DFT results

With HSE06, we obtain for ordered Al<sub>0.5</sub>In<sub>0.5</sub>Sb (space group P-4m2) (remark: doubtful: it includes the strain energy of another functional's geometry) an energy of mixing from InSb and AlSb in the F-43m structure of 7.762 meV/atom.